First-principles data

| formula | symmetry | method | result |
|---|---|---|---|
| orthorhombic Y4SnBiN | Cmcm, No. 63 | r²SCAN+rVV10 | Vzz(N) 3.93 ×10²¹ V/m²; N-site field-gradient asymmetry parameter 0.00; unsigned quadrupole coupling constant (QCC) of N 1.94 MHz; N NQR frequency ν_NQR (highest line) 1.46 MHz |
| YScNiCu | Amm2 | r2SCAN | Vzz(Ni) -4.65 ×10²¹ V/m²; Ni-site field-gradient asymmetry parameter 0.73; unsigned quadrupole coupling constant (QCC) of Ni 18.2 MHz; Ni NQR frequency ν_NQR (highest line) 9.87 MHz; Vzz(Cu) -4.71 ×10²¹ V/m²; Cu-site field-gradient asymmetry parameter 0.98 |
| monoclinic MgNb2O6 (magnesium niobate) | P21/c, No. 14 | r2SCAN | Vzz(Mg) -1.78 ×10²¹ V/m²; Mg-site field-gradient asymmetry parameter 0.80; unsigned quadrupole coupling constant (QCC) of Mg 8.55 MHz; Mg NQR frequency ν_NQR (highest line) 2.34 MHz; Vzz(Nb) -7.96 ×10²¹ V/m²; Nb-site field-gradient asymmetry parameter 0.80 |
| orthorhombic Ba6RhPt2 | Pnnm, No. 58 | r2SCAN | Vzz(Rh) 2.04 ×10²¹ V/m²; Rh-site field-gradient asymmetry parameter 0.05 |
| tetragonal NiRh2Ir9 | P4/mmm, No. 123 | r2SCAN | Vzz(Ni) -0.45 ×10²¹ V/m²; Ni-site field-gradient asymmetry parameter 0.00; unsigned quadrupole coupling constant (QCC) of Ni 1.75 MHz; Ni NQR frequency ν_NQR (highest line) 0.873 MHz; Vzz(Rh) 0.22 ×10²¹ V/m²; Rh-site field-gradient asymmetry parameter 0.00 |
| tetragonal YNb2Ru2 | I4/mmm, No. 139 | r2SCAN | Vzz(Y) 2.78 ×10²¹ V/m²; Y-site field-gradient asymmetry parameter 0.00; Vzz(Nb) 9.12 ×10²¹ V/m²; Nb-site field-gradient asymmetry parameter 0.00; unsigned quadrupole coupling constant (QCC) of Nb 70.6 MHz; Nb NQR frequency ν_NQR (highest line) 11.8 MHz |
| tetragonal La2PtZn4Ga3 | P-4m2, No. 115 | r2SCAN | Vzz(La) 3.25 ×10²¹ V/m²; La-site field-gradient asymmetry parameter 0.02; unsigned quadrupole coupling constant (QCC) of La 16.2 MHz; La NQR frequency ν_NQR (highest line) 3.47 MHz |
| trigonal CaAl12Si4O27 | P-3, No. 147 | r2SCAN | Vzz(Ca) -5.22 ×10²¹ V/m²; Ca-site field-gradient asymmetry parameter 0.00; unsigned quadrupole coupling constant (QCC) of Ca 5.15 MHz; Ca NQR frequency ν_NQR (highest line) 1.10 MHz |
| orthorhombic CuCrZrSe4 | Imma, No. 74 | r2SCAN | Vzz(Cu) -1.99 ×10²¹ V/m²; Cu-site field-gradient asymmetry parameter 0.81; unsigned quadrupole coupling constant (QCC) of Cu 10.6 MHz; Cu NQR frequency ν_NQR (highest line) 5.86 MHz; Vzz(Cr) -1.10 ×10²¹ V/m²; Cr-site field-gradient asymmetry parameter 0.67 |
| Bi2InNbO7 | Imma | r2SCAN | Vzz(In) 11.9 ×10²¹ V/m²; In-site field-gradient asymmetry parameter 0.62; unsigned quadrupole coupling constant (QCC) of In 222 MHz; In NQR frequency ν_NQR (highest line) 35.8 MHz; Vzz(Nb) 8.25 ×10²¹ V/m²; Nb-site field-gradient asymmetry parameter 0.02 |
| ScHf2Pd3 | P4/mmm | r2SCAN | Vzz(Sc) -0.96 ×10²¹ V/m²; Sc-site field-gradient asymmetry parameter 0.00; unsigned quadrupole coupling constant (QCC) of Sc 5.10 MHz; Sc NQR frequency ν_NQR (highest line) 1.09 MHz; Vzz(Hf) 1.85 ×10²¹ V/m²; Hf-site field-gradient asymmetry parameter 0.00 |
| orthorhombic K2AgCl3F | Immm, No. 71 | r²SCAN+rVV10 | Vzz(K) -0.23 ×10²¹ V/m²; K-site field-gradient asymmetry parameter 0.62; unsigned quadrupole coupling constant (QCC) of K 0.338 MHz; K NQR frequency ν_NQR (highest line) 0.179 MHz; Vzz(Ag) 6.98 ×10²¹ V/m²; Ag-site field-gradient asymmetry parameter 0.66 |
| tetragonal Y5Ir4Sn | P4/mmm, No. 123 | r2SCAN | Vzz(Sn) -20.8 ×10²¹ V/m²; Sn-site field-gradient asymmetry parameter 0.00 |
| tetragonal Na2YAcF8 | I-4m2, No. 119 | r2SCAN | Vzz(Y) 0.134 ×10²¹ V/m²; Y-site field-gradient asymmetry parameter 0.00; Vzz(Ac) -10.8 ×10²¹ V/m²; Ac-site field-gradient asymmetry parameter 0.00; Vzz(F) 2.14 ×10²¹ V/m²; F-site field-gradient asymmetry parameter 0.26 |
| orthorhombic Ra3Al2Ge2 | Immm, No. 71 | r2SCAN | Vzz(Al) -1.03 ×10²¹ V/m²; Al-site field-gradient asymmetry parameter 0.41; unsigned quadrupole coupling constant (QCC) of Al 3.64 MHz; Al NQR frequency ν_NQR (highest line) 1.06 MHz; Vzz(Ge) 2.45 ×10²¹ V/m²; Ge-site field-gradient asymmetry parameter 0.58 |
| orthorhombic HfFeCo | Imma, No. 74 | r2SCAN | Vzz(Hf) 4.06 ×10²¹ V/m²; Hf-site field-gradient asymmetry parameter 0.31; unsigned quadrupole coupling constant (QCC) of Hf 331 MHz; Hf NQR frequency ν_NQR (highest line) 70.2 MHz; Vzz(Fe) -3.53 ×10²¹ V/m²; Fe-site field-gradient asymmetry parameter 0.08 |